compound & space group & theory & remark & formation energy [eV/atom] \\
\hline
chromium hexacarbonyl & Pnma & BLYP & it relaxed far from the starting structure & -0.88 \\
Ti2Pd3 & C2/m & DFT-r2SCAN & - & -0.59 \\
Rh2MoO6 & P4_2/mnm & DFT-HSE06 & doubtful: it includes the strain energy of another functional's geometry & -1.31 \\
In2PbBr6 & R3 & DFT-PBEsol & - & -0.93 \\